Task: estimate the DFT-r2SCAN result for Ba3ThZr2O9 (space group P-3m1).
Answer: conventional cell volume 242.9 Å³ and number of formula units Z 1

Q: What does DFT-r2SCAN give for La7Ir3 (space group No. 186)?
A: The unit cell volume is 591.0 Å³ and the number of formula units Z is 2.